Formula  Space group  Theory  Result
Y8Si  P-1  DFT (r2SCAN)  cell volume V (72 atoms) 2243 Å³
cubic NaKInGaF6  #216  PET-MAD-S 1.6 (machine-learned potential)  conventional cell volume 576.0 Å³; number of atoms in the cell 40; volume per atom 14.40 Å³
TiMnP  Pnma  DFT (r2SCAN)  cell volume (Z = 4) 155.0 Å³
CdP4  P21/c  DFT (r2SCAN)  volume of the conventional unit cell 206.5 Å³; number of formula units Z 2
tetragonal Ti5W3In2  #83  DFT (r2SCAN)  conventional cell volume (20 atoms) 341.8 Å³
CdI2-type HfTe2  -  OFR2  cell volume V (3 atoms) 91.32 Å³
trigonal SrFe4O7  #149  DFT (r2SCAN)  conventional cell volume (12 atoms) 152.6 Å³
orthorhombic SrS3  #41  MS1  conventional cell volume 418.7 Å³; number of atoms in the cell 16; volume per atom 26.17 Å³
rhombohedral NaTi3C2O2  #166  DFT (r2SCAN)  volume of the conventional unit cell (hexagonal axes) 247.7 Å³; number of formula units Z 3
Ag2Ga2SeTe3  Fmm2  PET-MAD-S 1.6 (machine-learned potential)  volume of the unit cell (32 atoms) 815.8 Å³
hexagonal Y3CuSi2Al3  #189  DFT (r2SCAN)  unit cell volume 172.5 Å³; number of formula units Z 1
tetragonal BaZnF4  #140  DFT (r2SCAN)  unit cell volume 395.3 Å³; number of atoms in the cell 24